* K3MnIn3Br8 in R-3m: r2SCAN+U+rVV10 ΘCW -1.6 K
* MnAuF6 in C2/c: r2SCAN+U ΘCW 79 K
* BaRu2Xe5F22 in Fmmm: r2SCAN meta-GGA ΘCW -0.62 K
* Rb3Fe2I8 in P1: r2SCAN+U+rVV10 ΘCW -57 K
* BaCaVO(PO4)2 in P21/c: r2SCAN+U ΘCW 1.1 K
* CsAgCoCl4 in P2_1/m: r2SCAN+U+rVV10 ΘCW -4.5 K
* BaFeSn2F8 in P-1: r2SCAN+U ΘCW -0.80 K
* C20H20Cu5N6O14 in P-1: r2SCAN+rVV10 ΘCW -197 K
* GdScO3 in P6_3/mmc: r2SCAN meta-GGA ΘCW -23 K; vs lab value: GdScO3 (Pnma): Curie-Weiss temperature = -6 K (approximate, Curie-Weiss fit 1.2-80 K, magnetic susceptibility)
* BaGdCl5 in C2/c: r2SCAN+rVV10 ΘCW 1.3 K
* WFeRuZn in F-43m: r2SCAN meta-GGA (remark: With all its spins parallel, the crystal lies 92 meV per spin above this order in r2SCAN, which is far less than in the model. So its spins don't follow the model, and none of these values can be relied on) ΘCW -1290 K
* NiGaAtO6 in P-31c: r2SCAN+U ΘCW -30 K
* GdAg3Br6 in C2: r2SCAN+rVV10 ΘCW -0.13 K
* MnTi(BO3)2 in R-3: r2SCAN+U (remark: Some of its fitted couplings may be false, so none of these values can be relied on) ΘCW -1.8 K
* Ti5ZnAl3 in P6_3/mcm: r2SCAN meta-GGA ΘCW 58 K
* ScTi2 in Cmcm: r2SCAN meta-GGA (remark: The state that began with all its spins parallel has moments of quite other sizes and reversed spins on Ti2, and lies 18 meV per spin above this order in r2SCAN, which is far less than spins in those directions do in the model. So its spins don't follow the model, and none of these values can be relied on) ΘCW -516 K
* Ti2AuIn in P4/mmm: r2SCAN meta-GGA ΘCW 388 K
* Ca2CoHfO6 in P2_1/c: r2SCAN+U (remark: Some of its fitted couplings may be false, so none of these values can be relied on) ΘCW -3.7 K
* BiMnO(PO4) in P-1: r2SCAN+U ΘCW -10 K
* Sr2AlRuO6 in Fm-3m: r2SCAN meta-GGA ΘCW -444 K
* Sc5Co2In2Ga in P4/mbm: r2SCAN meta-GGA ΘCW 269 K
* Ti3Fe2In in P4/mmm: r2SCAN meta-GGA ΘCW 1210 K
* CoIn2Se4 in I-42m: r2SCAN+rVV10 ΘCW -63 K
* AgWO4 in P2/c: r2SCAN meta-GGA ΘCW -48 K
* YCu3Pd4O12 in Im-3: r2SCAN meta-GGA ΘCW -19 K
* Ti2FeGa2 in I4_1/amd: r2SCAN meta-GGA ΘCW 18 K
* Ti5AuZn6 in Immm: r2SCAN meta-GGA ΘCW 172 K
* Ra2MoF8 in C2/m: r2SCAN+U ΘCW -0.56 K
* Sr2AgF6 in P-1: r2SCAN meta-GGA ΘCW 2.5 K
* AuSb2H4F16 in P-1: r2SCAN+rVV10 ΘCW -1.3 K
* defect chalcopyrite MnGa2S4: r2SCAN meta-GGA ΘCW -37 K; vs lab value: MnGa2S4 (alpha, monoclinic, C2/c): Curie-Weiss temperature = -50 K
* RbCrP2O7 in P2_1/c: r2SCAN+U ΘCW -5.1 K